DFT results

La$_{3}$BiO$_{7}$ in Cmcm; HSE06; calculated band gap: 2.82 eV
C$_{10}$H$_{16}$CoO$_{10}$ in P$\bar{1}$; r2SCAN+U+rVV10; electrons per atom (filled shells, O 2p): 4.8; band centre from the valence band top (filled shells, O 2p): -4.83 eV
cubic ThN(111) on top of orthorhombic TiSi(001); r2SCAN+rVV10; work of separation: 3.10 J/m²; shortest distance across: 2.86 Å; contact potential: -0.25 eV
Mg3ZnSi2O8 in P-3m1; PET-OMat-S+D3(BJ) (machine-learned potential); bulk modulus: 126 GPa
ordered Mg$_{0.5}$Zn$_{2.5}$Pd$_{2}$ in P4/mmm; r²SCAN; interband ε2 (0.5 eV): 69; interband ε2 (0.75 eV): 41; interband ε2 (1 eV): 44; interband ε2 (1.25 eV): 30; interband ε2 (1.5 eV): 19; interband ε2 (2 eV): 11
rhombohedral Sb2Te3 in R-3m; HSE06 + SOC; undoped Seebeck coefficient (300 K): -24 μV/K
Bi$_{3}$SeS$_{3}$(10$\bar{1}$) slab in P2$_{1}$/m, terminated by half a plane of Bi, with SeS$_{2}$ beneath; r2SCAN+rVV10; surface energy: 0.13 J/m²
ordered Rb$_{0.5}$K$_{1.5}$CdH$_{4}$ in P$\bar{3}$m1; HSE06; calculated band gap: 4.14 eV
KHf$_{3}$N$_{4}$ in P6$_{3}$mc, nonmagnetic calculation; r²SCAN; shear modulus: 84.2 GPa; Young's modulus: 215 GPa
CaMn(SO$_{4}$)$_{2}$ in C2/m; r2SCAN+U (remark: has imaginary modes); most imaginary phonon frequency: -48 cm-1; highest phonon frequency: 1254 cm-1; highest longitudinal phonon frequency at gamma: 1254 cm-1
LaPt$_{4}$Zn$_{6}$ in P$\bar{6}$m2; r²SCAN; states at Fermi level with spin-orbit coupling: 0.29 per eV per atom; cohesive energy with spin-orbit coupling: 3.68 eV/atom
ZrOTe in P4/nmm; DD-RSH-CAM with spin-orbit coupling; calculated excess of the least direct gap over the band gap by DD-RSH-CAM: 0.14 eV
AlZnLa3S7 in P63, hexagonal; r2SCAN shifted to the HSE06 gap; onset of direct absorption at 1 per μm: 3.60 eV; calculated onset above band gap: 0.29 eV; onset of direct absorption at 10 per μm: 4.04 eV; direct absorption at 589 nm: 0.00 per μm; efficiency of an ideal solar cell 0.5 μm thick by direct absorption: 0.8 %
YIrAgAl$_{5}$ in C2/m, ε_[010] = -2%, uniaxial; HSE06; calculated band gap: 0.00 eV
Er$_{3}$Au$_{3}$Sb$_{4}$ in I$\bar{4}$3d; r²SCAN; field gradient Vzz (Sb): -23.0 ×10²¹ V/m²; field gradient's asymmetry (Sb): 0.00; quadrupole coupling size (Sb): 302 MHz; highest NQR line (Sb): 90.5 MHz
Ni2TiAl in Fm-3m; vdW-DF-cx; lattice constant a: 5.841 Å [observed: a = 5.85 Å (L2_1 (Heusler))]
Pb$_{2}$HgSn$_{2}$S$_{5}$ in R$\bar{3}$m; HSE06; energy of formation: -0.37 eV per atom
K$_{3}$PuSb$_{2}$Te$_{6}$ in C2/m; r2SCAN+rVV10; net moment: 0.00 μB per atom
Tm–InGaAs$_{2}$(110) interface; r2SCAN with HSE06 band edges (remark: this method failed a lab check: a barrier's change between two contacts on one III–V crystal; this method failed a lab check: a barrier's change between two nitrides or other such compounds on Si or Ge; 4f levels left out); electron barrier: -0.31 eV; hole barrier: 0.83 eV
rhombohedral perovskite lanthanum aluminium oxide, complex formed by an O monovacancy and F at the O position; r²SCAN; lowest energy found relative to the nearest pair (charge +3, 5.37 Å apart): -0.15 eV
NiHf$_{2}$S$_{4}$ in Cm; r2SCAN + SOC (remark: The undoped crystal's own electrons and holes change the coefficient by 10 μV/K or more up to 10¹⁸ per cm³ at 300 K, up to 10¹⁹ at 600 K and up to 10²⁰ at 900 K, and the second set's often at heavier doping and lower temperature too. Those values, of which some even have their sign reversed, hang on the gap, and on giving electrons and holes the same relaxation time. r2SCAN usually makes a gap too narrow. HSE06 gives these bands a gap of 0.88 eV); undoped conductivity over relaxation time (best conducting, 300 K): 0.015 ×10¹⁸ per Ω m s; undoped conductivity over relaxation time (best conducting, 600 K): 0.59 ×10¹⁸ per Ω m s; undoped conductivity over relaxation time (best conducting, 900 K): 2.4 ×10¹⁸ per Ω m s; undoped conductivity over relaxation time (second, 300 K): 0.013 ×10¹⁸ per Ω m s; undoped conductivity over relaxation time (second, 600 K): 0.50 ×10¹⁸ per Ω m s; undoped conductivity over relaxation time (second, 900 K): 2.1 ×10¹⁸ per Ω m s
Sr$_{5}$P$_{3}$F in P6$_{3}$/mcm; r2SCAN+rVV10; electron density of states mass: 1.8 m_e; effective density of conduction states at 300 K: 6.1e+19 per cm³; distance to the next conduction band: 0.00 eV; hole mass: 0.25 m_e; hole density of states mass: 0.27 m_e; effective density of valence states at 300 K: 3.6e+18 per cm³
NiCu$_{2}$Zn in P4/mmm, neutral Zn monovacancy, at the Zn-rich extreme; r²SCAN; unrelaxed formation energy: 2.00 eV; change of net moment: 0.0 μB
monoclinic hafnium molybdate in C2/c, valence-band holes; HSE06 + SOC; Seebeck coefficient at 300 K (doping 1e+18 per cm³): 726 μV/K; Seebeck coefficient at 300 K (doping 1e+19 per cm³): 528 μV/K; Seebeck coefficient at 300 K (doping 1e+20 per cm³): 332 μV/K; Seebeck coefficient at 300 K (doping 1e+21 per cm³): 152 μV/K